[DFT-r2SCAN] alpha-GaN (remark: signs depend on the cell's orientation): ionic Pockels tensor component r33^ion = 1.03 pm/V, ionic Pockels tensor component r13^ion = -0.63 pm/V, ionic Pockels tensor component r51^ion = -0.35 pm/V
[DFT-r2SCAN] orthorhombic La2Ti2O7 (Cmc21) (remark: signs depend on the cell's orientation): ionic Pockels tensor component r33^ion = -15.2 pm/V, ionic Pockels tensor component r51^ion = -15.1 pm/V, ionic Pockels tensor component r13^ion = -10.9 pm/V, ionic Pockels tensor component r23^ion = -3.78 pm/V, ionic Pockels tensor component r42^ion = 2.21 pm/V